First-principles data

InCu7O4 in C2/m / PBEsol / conventional cell volume (24 atoms) 334.6 Å³
trigonal C$_{2}$Si in P3m1 / GFN1-xTB (tight binding) / conventional cell volume (6 atoms) 55.93 Å³
Sr3Ir in Cmcm / optB86b-vdW / unit-cell volume 557.6 Å³ / number of atoms in the cell 16 / volume per atom 34.85 Å³
rhombohedral CdPuF$_{6}$ in R$\bar{3}$m / r2SCAN+U / conventional cell volume (hexagonal axes) 503.3 Å³ / number of atoms in the cell 24 / volume per atom 20.97 Å³
trigonal BaCa$_{2}$Br$_{6}$ in P$\bar{3}$1m / r2SCAN+rVV10 / conventional cell volume 324.2 Å³ / number of atoms in the cell 9
KNbO3 in Pm-3m / LAK / volume of the unit cell (Z = 1) 64.90 Å³
BaW2O6 in Cmcm / HSEsol / unit cell volume (36 atoms) 491.4 Å³
tetragonal LiIrGa$_{2}$ in P4/mmm / r²SCAN / unit cell volume (4 atoms) 55.56 Å³ / volume per atom 13.89 Å³
tetragonal TiV$_{2}$Cu in P4mm / PBEsol / cell volume (Z = 1) 53.73 Å³
protoenstatite (magnesium metasilicate) / HSE06 / unit-cell volume 432.4 Å³ / number of atoms in the cell 40
NiZnAl in Pmmm / SevenNet-0 (machine-learned potential) (remark: doubtful: it relaxed to a cell whose proportions differ from the given one's by over 8%) / volume of the conventional unit cell 45.23 Å³ / number of formula units Z 1 / volume per atom 15.08 Å³
EuSiN2 in P3m1 / SevenNet-l3i5 (machine-learned potential) / unit cell volume 56.22 Å³ / number of atoms in the cell 4
cubic Rb$_{2}$AgPBr$_{6}$ in Fm$\bar{3}$m / r2SCAN+rVV10 / cell volume V 1204 Å³ / number of formula units Z 4
cubic Ba$_{2}$TlSbO$_{6}$ in Fm$\bar{3}$m / r²SCAN / unit-cell volume 597.8 Å³ / number of formula units Z 4
monoclinic Ag$_{3}$TaS$_{2}$Te$_{2}$ in C2 / PBEsol / cell volume V 417.9 Å³ / number of formula units Z 2
Ni17O24 in P2/m / r2SCAN+U / cell volume (41 atoms) 412.9 Å³